Q: What does r2SCAN give for chalcopyrite CuGaSe2 (I-42d) (at 300 K)?
A: The lattice contribution to the thermal conductivity is 8.3 W m⁻¹ K⁻¹, the lattice thermal conductivity without isotope scattering is 8.4 W m⁻¹ K⁻¹, the lattice thermal conductivity at a grain size of 100 nm is 3.1 W m⁻¹ K⁻¹, the phonon thermal diffusivity D_ph is 4.6 mm²/s, the C_V is 1.80 MJ/(m³ K) and the anharmonic phonon line width in % of frequency (heat-capacity-weighted average) is 1.7.

Task: estimate the r2SCAN + spin-orbit coupling result for Ga2GeS4 (Cccm).
Answer: valence-band spin splitting 0.00 meV, coefficient α of the SOC-induced valence-band spin splitting 0.00 eV Å, spin splitting Δ_CB 0.00 meV and SOC-induced spin-splitting parameter α (conduction band) 0.00 eV Å

Q: What does r2SCAN give for irarsite (IrAsS) (P213)?
A: The per-atom electron population of the occupied S(3p) states is 4.4 and the band center ε_3p − E_VBM of occupied S states is -4.26 eV.

Task: estimate the r2SCAN with HSE06 band edges result for Mg on Ga's site in Sc3GaO6 (R-3) (site 3b at 0 0 0.5) (remark: further charges may be stable).
Answer: ZPL of the conduction-band-to-defect transition (initial charge state 0) 5.43 eV, Franck–Condon shift for electron capture at charge 0 1.06 eV, average phonon energy for electron capture in charge state 0 57 meV, lower bound on the Huang–Rhys factor S for electron capture in charge state 0 18.5, classical barrier for electron capture by multiphonon emission at a center of charge 0 4.47 eV and PL band maximum ħω_max for radiative capture of a CBM electron in charge state 0 4.36 eV

Q: What does r2SCAN give for Co1 Cs1 I1 O6 (P312, #149)?
A: The absolute value of the spin moment μ_S at the Co site (SOC included) is 0.75 Bohr magnetons.

Q: What does HISS give for Mg1 Pd1 Sc1 Sn1 (F-43m, #216) (remark: doubtful)?
A: The average Fermi velocity is 6.455 10⁵ m/s.

Task: estimate the r2SCAN result for Fe3 Pt1 Ta2 (P6_3/mmc, #194).
Answer: Fe–Fe nearest-neighbor distance 2.35 Å, minimum Fe–Pt interatomic distance 2.53 Å and minimum Ta–Pt interatomic distance 2.88 Å

Task: estimate the r2SCAN+U+rVV10 result for Cl4 Co1 Zn1 (C222_1, #20).
Answer: energy above the ground-state hull 50 meV atom⁻¹ and D_calc 3.02 g cm⁻³

Q: What does r2SCAN give for Co1 Cr1 Ru1 Si1 (F-43m, #216)?
A: The shear modulus G is 89.8 GPa, the Young's modulus is 241 GPa, the Poisson's ratio (μ) is 0.34, the D_calc is 8.35 g cm⁻³, the modulus of hydrostatic compression is 250 GPa and the A_U is 2.2.

Task: estimate the r2SCAN + spin-orbit coupling result for holes in CuTaS3 (Pnma) (remark: The undoped crystal's own electrons and holes change the coefficient by 10 μV/K or more up to 10¹⁹ per cm³ at 600 K and up to 10²⁰ at 900 K, and the second set's often at heavier doping and lower temperature too. Those values, of which some even have their sign reversed, hang on the gap, and on giving electrons and holes the same relaxation time. r2SCAN usually makes a gap too narrow).
Answer: thermopower S with 1e+19 carriers/cm³ at 900 K 132 μV/K, thermopower S with 1e+20 carriers/cm³ at 900 K 350 μV/K and thermopower S with 1e+21 carriers/cm³ at 900 K 180 μV/K

Task: estimate the MACE-MPA-0 (machine-learned potential) result for CaIn2GeO6 (R3) (R3 order with 80% unlike pairs).
Answer: atomic volume 12 Å3/atom

Task: estimate the r2SCAN result for Al1 Nb1 O5 Sr1 (C2/c, #15).
Answer: ω_LO,max 865 cm⁻¹

Q: What does r2SCAN give for Ca3 Ga2 In2 (C2/m, #12)?
A: The intraband plasma frequency is 3.32 eV, the root-mean-square Fermi velocity is 5.79 ×10⁵ m/s, the product of resistivity and mean free path is 27.2 ×10⁻¹⁶ Ω m², the ω_p,min is 1.72 eV, the largest principal plasma frequency is 4.93 eV and the resistivity scaling figure of merit ρλ for the best axis is 13.4 ×10⁻¹⁶ Ω m².

Q: What does HSE06 give for F12 In1 Li3 Y2 (I4_1/a, #88)?
A: The theoretical electronic band gap is 8.2 eV.

Q: What does r2SCAN give for C1 Mg1 Sc2 Si1 (P4/mmm, #123)?
A: The reflectance at a wavelength of 450 nm is 49 %, the reflectance at a wavelength of 550 nm is 49 %, the reflectance at a wavelength of 633 nm is 45 % and the reflectance at a wavelength of 650 nm is 45 %.

Task: estimate the r2SCAN result for YPt2Cu (P4/mmm).
Answer: g(E_F) 0.16 per eV per atom

Task: estimate the r2SCAN and r2SCAN+rVV10 result for Cl1 Cs3 O1 (Pnma, #62).
Answer: ε_∞ 3.21, lattice contribution to the permittivity ε_latt 6.01, refractive index n 1.79, birefringence 0.033, reflectance R (hν < E_g) 0.081 and electronic part of the polarisability (α_el) 16.9 Å³ per formula unit

Q: What does AM05 give for Y substituting for La in LaPtBN (P4/nmm) (1 in 8)?
A: The near-Fermi-level density of states (DOS, window half-width ≈ 0.4 eV) is 0.303 states/eV per atom.

Task: estimate the r2SCAN result for N1 Zn1 Zr2 (P6_3/mmc, #194) (slab: large) (remark: −1.57 eV on another face).
Answer: E_ad of H using r²SCAN -1.054 eV

Q: What does r2SCAN+rVV10 give for CsTl2F3 (Pmc21)?
A: The CB effective mass m_n* within the layers is 0.36 m_e, the electron effective mass m_n* (density of states) is 0.91 m_e, the conduction-band effective DOS at 300 K is 2.2e+19 cm⁻³, the ΔE to next CB is 0.58 eV, the m_h* is 1.3 m_e and the in-plane hole effective mass is 0.95 m_e.

Task: estimate the r2SCAN result for Au8 Ca1 Sb3 (P1, #1).
Answer: calcium 3d density of states at the Fermi energy per eV per calcium atom 0.21, gold 5d density of states at the Fermi energy per eV per gold atom 0.091, antimony 5s density of states at the Fermi energy per eV per antimony atom 0.065 and antimony 5p density of states at the Fermi energy per eV per antimony atom 0.55

Q: What does r2SCAN+rVV10 give for the (100) surface of sulvanite-type copper tantalum telluride (terminated by a half layer of Cu over 2 Te)?
A: The surface energy σ is 0.6 J m-2.

Task: estimate the r2SCAN result for Al3 Ir1 La2 (R-3m, #166).
Answer: bulk modulus B_0 94 GPa

Task: estimate the r2SCAN result for the (001) surface of O12 Sr4 Ti3 Zr1 (P4/mmm, #123) (terminated by SrO over TiO2, SrO, TiO2, SrO and ZrO2, from the bulk band edges).
Answer: surface IP 3.8 eV